LaNiAl11 (space group C2/m) by r2SCAN meta-GGA => R(450 nm) 73 %, R(550 nm) 75 %, R(633 nm) 78 %, R(650 nm) 78 %
BaPdCuAl (space group R3m) by r2SCAN meta-GGA => R(450 nm) 49 %, R(550 nm) 56 %, R(633 nm) 62 %, R(650 nm) 62 %
Sr2BiPoO6 (space group P21/c) by r2SCAN meta-GGA => R(450 nm) 15 %, R(550 nm) 14 %, R(633 nm) 10 %, R(650 nm) 9 %
Ba2ZrO3 (space group Immm) by r2SCAN meta-GGA => R(450 nm) 23 %, R(550 nm) 24 %, R(633 nm) 22 %, R(650 nm) 22 %
CsCl-type OsAl by r2SCAN meta-GGA => R(450 nm) 18 %, R(550 nm) 69 %, R(633 nm) 87 %, R(650 nm) 89 %
Ca2Pt3AgGa4 (space group P-4m2) by r2SCAN meta-GGA => R(450 nm) 59 %, R(550 nm) 66 %, R(633 nm) 70 %, R(650 nm) 71 %
Ta2PdPt (space group Cmmm) by r2SCAN meta-GGA => R(450 nm) 51 %, R(550 nm) 60 %, R(633 nm) 63 %, R(650 nm) 63 %
Zr6TiBi2 (space group P-62m) by r2SCAN meta-GGA => R(450 nm) 48 %, R(550 nm) 52 %, R(633 nm) 57 %, R(650 nm) 58 %
YMg3Zn8 (space group R3m) by r2SCAN meta-GGA => R(450 nm) 74 %, R(550 nm) 71 %, R(633 nm) 70 %, R(650 nm) 71 %
ordered Ti2In0.5Ga2.5 (space group P4/m) by r2SCAN meta-GGA => R(450 nm) 50 %, R(550 nm) 50 %, R(633 nm) 50 %, R(650 nm) 51 %
CuPd2S4 (space group Cmmm) by r2SCAN meta-GGA => R(450 nm) 52 %, R(550 nm) 59 %, R(633 nm) 60 %, R(650 nm) 59 %
Hf2FeNi (space group P4/mmm) by r2SCAN meta-GGA => R(450 nm) 42 %, R(550 nm) 48 %, R(633 nm) 46 %, R(650 nm) 46 %
Ca3Rh2Si4 (space group C2/m) by r2SCAN meta-GGA => R(450 nm) 41 %, R(550 nm) 44 %, R(633 nm) 47 %, R(650 nm) 46 %
Mg4ZnTa3N8 (space group R-3m) by r2SCAN meta-GGA => R(450 nm) 29 %, R(550 nm) 21 %, R(633 nm) 20 %, R(650 nm) 19 %
SrCuAuGe2 (space group I-4m2) by r2SCAN meta-GGA => R(450 nm) 45 %, R(550 nm) 44 %, R(633 nm) 33 %, R(650 nm) 33 %
Sc3Zr2Zn3 (space group Immm) by r2SCAN meta-GGA => R(450 nm) 51 %, R(550 nm) 56 %, R(633 nm) 53 %, R(650 nm) 53 %